* monoclinic C₄Nb₅Zr (C2/m): r2SCAN cell volume (Z = 2) 270.0 Å³
* Zr2MoC3 (P63/mmc): r2SCAN cell volume 143.4 Å³, number of formula units Z 2, volume per atom 11.95 Å³
* Rb2MnCl4 (I4/mmm): r2SCAN+rVV10 cell volume 398.9 Å³, number of formula units Z 2, volume per atom 28.49 Å³
* tetragonal AgPd₃Ti₂ (P4/mmm): r2SCAN cell volume 95.10 Å³, number of atoms in the cell 6
* orthorhombic Al₅Nb₃ (Cmmm): PET-OMAD-S (machine-learned potential) cell volume 257.8 Å³, number of formula units Z 2
* LiDy2Ir2 (Immm): r2SCAN cell volume (Z = 2) 195.8 Å³
* delafossite AgInO2 (R-3m): optPBE-vdW cell volume (hexagonal axes, Z = 3) 185.2 Å³, volume per atom 15.43 Å³
* tetragonal N₃Ti₂Zr (I4/mmm): LDA cell volume 120.7 Å³, number of atoms in the cell 12
* cubic Cu₆LuN₈ (Fm3̄m): r2SCAN cell volume (60 atoms) 755.7 Å³, volume per atom 12.60 Å³
* cubic perovskite GeI₃Rb: PET-OMat-S (machine-learned potential) cell volume 213.5 Å³, number of atoms in the cell 5
* plattnerite (O₂Pb): PBE+D3 cell volume 86.94 Å³, number of atoms in the cell 6
* Ga6TeSe2S3 (P3m1): PET-OMat-S+D3(BJ) (machine-learned potential) cell volume (Z = 1) 285.1 Å³, volume per atom 23.76 Å³
* Sc2FeRu4RhB2 (P4/mbm): r2SCAN cell volume (Z = 2) 258.8 Å³
* orthorhombic FeNi₂Pt (Cmmm): EAM (force field) cell volume (8 atoms) 91.57 Å³
* Li3N-type NNa₃: r2SCAN cell volume 79.48 Å³, number of formula units Z 1
* rhombohedral Al₃LuS₆ (R3m): HSE06+D3 cell volume (hexagonal axes, 30 atoms) 603.9 Å³